Computed values

Within r²SCAN, KPt2P [P63/mmc] is found to have a unit cell volume of 180.4 Å³, a number of atoms in the cell of 8 and a volume per atom of 22.55 Å³.